First-principles data

## O6 Sb1 Sc1 Ti1 (space group P-31c), Mg on the Sc site (Mg_Sc)
r²SCAN with HSE06 band edges results
unpaired electrons (charge +1): 0.00
unpaired electrons (charge 0): 1
unpaired electrons (charge -1): 0.00

## As4 Cd1 Ge2 Zn1 (space group I-4), +1.6% [001] uniaxial strain
PBEsol results
energy relative to the unstrained cell: 1.040 meV/atom
uniaxial stress, positive in tension: 0.902 GPa